Q: What does DFT (PBEsol) give for orthorhombic RuCo$_4$Al$_5$ (Cmmm)?
A: The unit cell volume (Z = 2) is 233.9 Å³.

Q: What does DFT (r2SCAN) give for hexagonal Mn$_3$FeGaSe$_6$ (P6$_3$)?
A: The unit-cell volume (22 atoms) is 557.7 Å³.

Q: What does HSE06+D3 give for trigonal ZnSb$_2$Po$_2$I$_4$ (P3m1)?
A: The unit cell volume is 314.0 Å³ and the number of atoms in the cell is 9.

Task: estimate the DFT (PBEsol) result for orthorhombic ZrV (Cmmm).
Answer: conventional cell volume (Z = 2) 69.29 Å³

Task: estimate the DFT (PBEsol) result for PbHg3SeTe3 (Pmm2).
Answer: volume of the conventional unit cell (Z = 1) 285.7 Å³

Q: What does DFT (r2SCAN) give for cubic CsSiAsTe (P-43m)?
A: The cell volume is 824.2 Å³, the number of formula units Z is 4 and the volume per atom is 51.51 Å³.

Q: What does DFT (r2SCAN) give for cubic LiMgIrIn (F-43m)?
A: The volume of the conventional unit cell is 261.4 Å³ and the number of atoms in the cell is 16.

Q: What does hybrid DFT (HSE06) give for monoclinic Zn$_3$Fe$_2$GeS$_8$ (Pc)?
A: The unit cell volume is 599.5 Å³ and the number of formula units Z is 2.

Q: What does DFT (r2SCAN) give for tetragonal NaNiTl$_2$F$_6$ (I4/mmm)?
A: The unit cell volume (Z = 2) is 290.5 Å³.

Task: estimate the r2SCAN+D3(BJ) result for monoclinic ordered Al$_{0.5}$Ga$_{0.5}$Te$_{0.25}$Se$_{0.25}$S$_{0.5}$ (Cm).
Answer: unit cell volume 395.0 Å³, number of atoms in the cell 16 and volume per atom 24.69 Å³

Q: What does SOGGA11 give for tetragonal MgBeGe$_2$As$_4$ (I-4)?
A: The unit cell volume is 353.1 Å³ and the number of atoms in the cell is 16.

Q: What does hybrid DFT (HSE06) give for hexagonal Rb$_2$KAs (P6$_3$/mmc)?
A: The cell volume V is 329.7 Å³, the number of atoms in the cell is 8 and the volume per atom is 41.22 Å³.

Task: estimate the r2SCAN+rVV10 result for Cs1 I3 In1 (Pnma, no. 62).
Answer: cell volume (Z = 4) 879.2 Å³

Task: estimate the AM05 result for BaMgIn3 (I-4m2).
Answer: unit cell volume (Z = 2) 287.4 Å³

Task: estimate the MACE-MPA-0 (machine-learned potential) result for orthorhombic bismuth antimonate (Cmmm).
Answer: unit cell volume (Z = 2) 176.9 Å³ and volume per atom 14.74 Å³

Task: estimate the DFT (r2SCAN) result for tetragonal ordered CuGa$_{0.5}$Al$_{0.5}$Se$_2$ (I-4).
Answer: unit cell volume (16 atoms) 346.7 Å³

Q: What does r2SCAN+rVV10 give for trigonal NaPuSnBr$_6$ (P-31c)?
A: The volume of the conventional unit cell (Z = 2) is 592.7 Å³.

Task: estimate the r2SCAN+rVV10 result for monoclinic C$_6$H$_{18}$Si$_2$S (C2/c).
Answer: cell volume 1070 Å³ and number of atoms in the cell 108

Q: What does hybrid DFT (HSE06) give for monoclinic GaSbO$_3$ (P2$_1$/c)?
A: The unit cell volume is 267.0 Å³ and the number of formula units Z is 4.

Task: estimate the DFT (r2SCAN) result for orthorhombic NbV$_3$Mn$_4$ (Pmmm).
Answer: cell volume 110.6 Å³ and number of formula units Z 1

Q: What does DFT (PBEsol) give for TaNbAs2 (Pc)?
A: The volume of the conventional unit cell is 136.9 Å³ and the number of atoms in the cell is 8.

Q: What does DFT (PBEsol) give for orthorhombic NiCu$_3$ (Pmmm)?
A: The unit cell volume (4 atoms) is 44.09 Å³.

Task: estimate the PET-OMat-S+D3(BJ) (machine-learned potential) result for In6Se5S (Cm).
Answer: unit cell volume (Z = 2) 691.3 Å³ and volume per atom 28.80 Å³

Task: estimate the DFT (r2SCAN) result for Cu2MnSiSe4 (I-42m).
Answer: conventional cell volume 346.4 Å³, number of formula units Z 2 and volume per atom 21.65 Å³